First-principles data

[rSCAN] Ga2Al2As3Sb [P3m1]: unit cell volume (8 atoms) = 194.5 Å³
[r2SCAN meta-GGA] Fe5Ge [P4/mmm]: unit cell volume (6 atoms) = 72.84 Å³
[DFT (PBEsol)] Cl6Na2PbSr [R3]: unit cell volume (hexagonal axes, Z = 3) = 844.6 Å³
[r2SCAN meta-GGA] AlPd5Zn2 [Pbam]: volume of the unit cell = 227.8 Å³, number of formula units Z = 2, volume per atom = 14.24 Å³
[PBE0] AlAsInSb [P3m1]: volume of the conventional unit cell = 114.6 Å³, number of formula units Z = 1, volume per atom = 28.65 Å³
[r2SCAN meta-GGA] BrCu4Se3 [Pmn2_1]: unit cell volume (Z = 2) = 335.0 Å³, volume per atom = 20.94 Å³
[HSE12] Be2CdMgTe4 [P3m1]: conventional cell volume (8 atoms) = 223.4 Å³
[DFT (PBEsol)] GeO4Si [P2_1]: unit cell volume = 175.1 Å³, number of formula units Z = 2